{"compound": "AlTi2N MAX phase", "method": "r²SCAN+rVV10", "formation energy [eV per atom]": -1.33}
{"compound": "Au3PSe4", "space_group": "Pmn2_1, orthorhombic", "method": "LAK", "remark": "doubtful: it includes the strain energy of another functional's geometry", "formation energy [eV per atom]": -0.01}
{"compound": "Rb3NaNp3S8", "space_group": "R-3m", "method": "r²SCAN+rVV10", "formation energy [eV per atom]": -1.72}
{"compound": "AuRuLa2N", "space_group": "P4/mmm, tetragonal", "method": "r2SCAN", "formation energy [eV per atom]": -0.90}
{"compound": "ZnInAsSe", "space_group": "R3m", "method": "SevenNet-0 (machine-learned potential)", "formation energy [eV per atom]": -0.44}
{"compound": "CaAl2O7B2", "space_group": "R-3c, rhombohedral", "method": "r2SCAN", "formation energy [eV per atom]": -3.07}
{"compound": "Ga9Au2Y3", "space_group": "Immm, orthorhombic", "method": "r2SCAN", "formation energy [eV per atom]": -0.59}
{"compound": "CuScO", "space_group": "R-3m", "method": "r2SCAN", "formation energy [eV per atom]": -1.91}
{"compound": "Ga2InSbAs4", "space_group": "Pmm2, orthorhombic", "method": "MACE-MPA-0 (machine-learned potential)", "formation energy [eV per atom]": -0.13}
{"compound": "Mg2ZnO3", "space_group": "Immm", "method": "r2SCAN", "formation energy [eV per atom]": -2.06}
{"compound": "Mo5N4", "space_group": "Cmmm, orthorhombic", "method": "r2SCAN", "formation energy [eV per atom]": -0.42}
{"compound": "ZnSrSbBr", "space_group": "R-3m, rhombohedral", "method": "r²SCAN+rVV10", "formation energy [eV per atom]": -1.25}